Simulation summary

formula, symmetry, method, result
BaPd2Sn5, Immm, DFT-r2SCAN, unit-cell volume (Z = 2) 416.6 Å³
Ba2LaNbS6, C2/m, DFT-PBE, unit-cell volume 548.8 Å³; number of formula units Z 2; volume per atom 27.44 Å³